Calculated properties

PET-OMat-S (machine-learned potential) gives V3W3Mo2 (space group Immm) a bulk modulus of 243 GPa. PET-MAD-S 1.6 (machine-learned potential) gives Cs2TlSb (space group Imm2) a bulk modulus of 13 GPa. r2SCAN meta-GGA gives FeGaGe (space group Fddd) a bulk modulus of 84 GPa. r2SCAN meta-GGA predicts that manganese disilicide (MnSi2) (space group C2/m) has a bulk modulus of 205 GPa.